Calculated properties

Compound  Symmetry  System  Method  Remark  ΔHf (EF = E_VBM + Eg/2) [eV]
InAl3N4  Cm  N on Al's site, site 2a at 0.5 0 0.5, in equilibrium with the phases into which the crystal would decompose  r²SCAN with HSE06 band edges  further charges may be stable  6.38
DyAl3Cl12  P3112  Ti on Al's site, site 6c at 0.03 0.44 0.27, in the growth that favours it most  r²SCAN+rVV10 with HSE06 band edges  -  0.67
Cu2CdSiTe2Se2  Fmm2, #42  point defect N_Te, at the allowed chemical potentials that minimize its formation energy  r²SCAN+rVV10 with HSE06 band edges  -  2.77
ordered Mg0.2Cd0.8S  R3m, #160  point defect S_i, at the allowed chemical potentials that minimize its formation energy  r²SCAN+rVV10 with HSE06 band edges  -  1.23